DFT results

perovskite RbMnF3 (Pm-3m), on the r2SCAN+U structure by r2SCAN+U with independent particles and G0W0's gap, at long wavelengths -> refractive index 1.48, birefringence 0.000 [observed: refractive index 1.483]
Nb₄Sr₅O₁₅ (P3̄c1) by B3LYP (remark: of the electrons alone, at long wavelengths) -> refractive index 2.05, birefringence 0.131
Ba3ZnSb2O9 (P63/mmc) by LDA (remark: of the electrons alone, at long wavelengths) -> refractive index 2.10, birefringence 0.0337